HgInSBr in P3m1
functional: r2SCAN+rVV10
Hg 5d orbital occupancy per atom: 9.9
VBM-referenced center of mass of the occupied Hg 5d partial DOS: -6.08 eV
In 5s orbital occupancy per atom: 1.1
VBM-referenced center of mass of the occupied In 5s partial DOS: -5.31 eV
In 5p orbital occupancy per atom: 1.7
S 3p orbital occupancy per atom: 4.6

hafnium titanium nickel antimonide Hf$_{3}$Ti$_{3}$NiSb$_{2}$ in No. 189
functional: DFT (r2SCAN)
Hf 5d orbital occupancy per atom: 3.2
mean energy of the filled hafnium 5d states measured from the Fermi level: -2.17 eV
Ti 3d orbital occupancy per atom: 3.0
mean energy of the filled titanium 3d states measured from the Fermi level: -1.49 eV
Ni 3d orbital occupancy per atom: 8.7
mean energy of the filled nickel 3d states measured from the Fermi level: -2.96 eV

intermetallic Ag$_{3}$Zn$_{12}$Ga in No. 123
functional: DFT (r2SCAN)
Ga 4p orbital occupancy per atom: 3.4
mean energy of the filled gallium 4p states measured from the Fermi level: -4.10 eV

C$_{14}$H$_{14}$IN$_{3}$ in No. 2
functional: r2SCAN+rVV10
C 2p orbital occupancy per atom: 2.7
VBM-referenced center of mass of the occupied C 2p partial DOS: -5.47 eV
H 1s orbital occupancy per atom: 0.6
VBM-referenced center of mass of the occupied H 1s partial DOS: -6.05 eV
N 2p orbital occupancy per atom: 3.0
VBM-referenced center of mass of the occupied N 2p partial DOS: -5.24 eV

francium niobium oxide FrNbO$_{3}$ in No. 2
functional: DFT (r2SCAN)
Nb 4d orbital occupancy per atom: 2.6
VBM-referenced center of mass of the occupied Nb 4d partial DOS: -3.04 eV
O 2p orbital occupancy per atom: 4.9
VBM-referenced center of mass of the occupied O 2p partial DOS: -1.77 eV

C$_{14}$H$_{10}$O$_{2}$N$_{4}$ in No. 2
functional: r2SCAN+rVV10
C 2p orbital occupancy per atom: 2.6
VBM-referenced center of mass of the occupied C 2p partial DOS: -5.06 eV
H 1s orbital occupancy per atom: 0.7
VBM-referenced center of mass of the occupied H 1s partial DOS: -5.91 eV
O 2p orbital occupancy per atom: 4.1
VBM-referenced center of mass of the occupied O 2p partial DOS: -4.79 eV

intermetallic La$_{2}$NiPt$_{4}$Sn$_{3}$ in No. 115
functional: DFT (r2SCAN)
Pt 5d orbital occupancy per atom: 9.1
mean energy of the filled platinum 5d states measured from the Fermi level: -3.46 eV
Sn 5s orbital occupancy per atom: 1.4
mean energy of the filled tin 5s states measured from the Fermi level: -8.06 eV
Sn 5p orbital occupancy per atom: 2.8
mean energy of the filled tin 5p states measured from the Fermi level: -3.43 eV

copper gold gallium telluride CuAuGa$_{2}$Te$_{4}$ in No. 121
functional: r2SCAN+rVV10
Ga 4p orbital occupancy per atom: 1.9
Te 5s orbital occupancy per atom: 1.7
mean energy of the filled tellurium 5s states measured from the Fermi level: -12.09 eV
Te 5p orbital occupancy per atom: 4.4
mean energy of the filled tellurium 5p states measured from the Fermi level: -3.60 eV

Y$_{6}$MgSi$_{2}$S$_{14}$ in No. 143
functional: DFT (r2SCAN)
Y 4d orbital occupancy per atom: 1.7
Si 3p orbital occupancy per atom: 2.2
S 3p orbital occupancy per atom: 4.8
VBM-referenced center of mass of the occupied S 3p partial DOS: -2.17 eV

intermetallic La$_{3}$Cu$_{2}$In$_{9}$ in No. 71
functional: DFT (r2SCAN)
La 5d orbital occupancy per atom: 2.2
mean energy of the filled lanthanum 5d states measured from the Fermi level: -1.98 eV
La 4f orbital occupancy per atom: 0.1
mean energy of the filled lanthanum 4f states measured from the Fermi level: -1.48 eV
Cu 3d orbital occupancy per atom: 9.7
mean energy of the filled copper 3d states measured from the Fermi level: -3.08 eV

C$_{10}$H$_{8}$BrNO$_{2}$ in No. 2
functional: r2SCAN+rVV10
N 2p orbital occupancy per atom: 3.5
VBM-referenced center of mass of the occupied N 2p partial DOS: -6.43 eV
Br 4p orbital occupancy per atom: 5.1
VBM-referenced center of mass of the occupied Br 4p partial DOS: -3.10 eV

CaBiO(PO$_{4}$) in No. 2
functional: DFT (r2SCAN)
O 2p orbital occupancy per atom: 5.1
VBM-referenced center of mass of the occupied O 2p partial DOS: -2.78 eV